## Pd3Pt3In [P63/m]
r²SCAN results
hull distance: 88 meV per atom
cohesive energy of the solid: 4.75 eV per atom
N(E$_{F}$): 1.33 per eV per atom
bare electronic specific heat coefficient γ: 21.98 mJ/(mol K²)
ρ$_{calc}$: 15.36 g/cm³
SOC-corrected formation energy: -0.204 eV per atom

## HfTiN [Cmmm]
r²SCAN results
hull distance: 19 meV per atom
cohesive energy of the solid: 6.67 eV per atom
N(E$_{F}$): 0.42 per eV per atom
bare electronic specific heat coefficient γ: 2.97 mJ/(mol K²)
ρ$_{calc}$: 9.64 g/cm³
SOC-corrected formation energy: -1.394 eV per atom

## PdIr$_{3}$Se$_{8}$ [C2/m]
r2SCAN+rVV10 results
hull distance: 49 meV per atom
cohesive energy of the solid: 4.41 eV per atom
N(E$_{F}$): 0.44 per eV per atom
bare electronic specific heat coefficient γ: 12.5 mJ/(mol K²)
ρ$_{calc}$: 9.15 g/cm³
SOC-corrected formation energy: -0.347 eV per atom

## Sb$_{3}$TeSe$_{6}$ [P2$_{1}$/m]
r2SCAN+rVV10 results
hull distance: 80 meV per atom
cohesive energy of the solid: 2.85 eV per atom
N(E$_{F}$): 0.09 per eV per atom
bare electronic specific heat coefficient γ: 2.0 mJ/(mol K²)
ρ$_{calc}$: 5.45 g/cm³
SOC-corrected formation energy: -0.134 eV per atom

## Ta$_{2}$NbCr [P4/mmm]
r²SCAN results
hull distance: 89 meV per atom
cohesive energy of the solid: 6.37 eV per atom
N(E$_{F}$): 1.11 per eV per atom
bare electronic specific heat coefficient γ: 10.48 mJ/(mol K²)
ρ$_{calc}$: 12.82 g/cm³
SOC-corrected formation energy: 0.075 eV per atom

## CuNiPuO$_{6}$ [P4$_{2}$nm]
r2SCAN+U results
hull distance: 150 meV per atom
N(E$_{F}$): 0.09 per eV per atom
bare electronic specific heat coefficient γ: 1.98 mJ/(mol K²)
ρ$_{calc}$: 7.70 g/cm³
N(E$_{F}$) including spin-orbit coupling: 0.08 per eV per atom

## Ca$_{2}$Cu$_{7}$Zn [P-4m2]
r²SCAN results
hull distance: 102 meV per atom
cohesive energy of the solid: 3.33 eV per atom
N(E$_{F}$): 0.38 per eV per atom
bare electronic specific heat coefficient γ: 9.0 mJ/(mol K²)
ρ$_{calc}$: 5.99 g/cm³

## Er-124 (Ba2ErCu4O8)
r²SCAN results
hull distance: 0.0 meV per atom
N(E$_{F}$): 0.15 per eV per atom
bare electronic specific heat coefficient γ: 5.2 mJ/(mol K²)
ρ$_{calc}$: 6.85 g/cm³
net moment of the non-4f electrons: 0.00 μB per formula unit

## Sr$_{2}$NiAgP$_{2}$ [P-6m2]
r²SCAN results
hull distance: 96 meV per atom
cohesive energy of the solid: 3.83 eV per atom
N(E$_{F}$): 0.34 per eV per atom
bare electronic specific heat coefficient γ: 4.80 mJ/(mol K²)
ρ$_{calc}$: 5.14 g/cm³

## CaLa$_{4}$Y$_{4}$ [P-1]
r²SCAN results
hull distance: 55 meV per atom
cohesive energy of the solid: 3.76 eV per atom
N(E$_{F}$): 0.98 per eV per atom
bare electronic specific heat coefficient γ: 20.70 mJ/(mol K²)
ρ$_{calc}$: 4.80 g/cm³

## CuCoRhF6 [Pc]
r2SCAN+U results
hull distance: 92 meV per atom
N(E$_{F}$): 0.39 per eV per atom
bare electronic specific heat coefficient γ: 8.37 mJ/(mol K²)
ρ$_{calc}$: 5.20 g/cm³

## Ca2InSbAs [P21/m]
r2SCAN+rVV10 results
hull distance: 74 meV per atom
cohesive energy of the solid: 3.54 eV per atom
N(E$_{F}$): 0.16 per eV per atom
bare electronic specific heat coefficient γ: 1.85 mJ/(mol K²)
ρ$_{calc}$: 4.78 g/cm³
SOC-corrected formation energy: -0.958 eV per atom

## Ca3Sn [P63/mmc]
r²SCAN results
hull distance: 50 meV per atom
cohesive energy of the solid: 2.90 eV per atom
N(E$_{F}$): 0.28 per eV per atom
bare electronic specific heat coefficient γ: 2.60 mJ/(mol K²)
ρ$_{calc}$: 3.18 g/cm³
SOC-corrected formation energy: -0.524 eV per atom

## Nb$_{4}$Cr$_{3}$Ru [Pmmm]
r²SCAN results
hull distance: 126 meV per atom
cohesive energy of the solid: 5.31 eV per atom
N(E$_{F}$): 0.56 per eV per atom
bare electronic specific heat coefficient γ: 10.56 mJ/(mol K²)
ρ$_{calc}$: 8.65 g/cm³

## ZrAsSe [Immm]
r²SCAN results
hull distance: 0.0 meV per atom
cohesive energy of the solid: 4.97 eV per atom
N(E$_{F}$): 0.13 per eV per atom
bare electronic specific heat coefficient γ: 0.96 mJ/(mol K²)
ρ$_{calc}$: 6.57 g/cm³

## CaZrSb$_{2}$ [R3m]
r2SCAN+rVV10 results
hull distance: 63 meV per atom
cohesive energy of the solid: 4.38 eV per atom
N(E$_{F}$): 0.26 per eV per atom
bare electronic specific heat coefficient γ: 2.44 mJ/(mol K²)
ρ$_{calc}$: 5.49 g/cm³
SOC-corrected formation energy: -0.936 eV per atom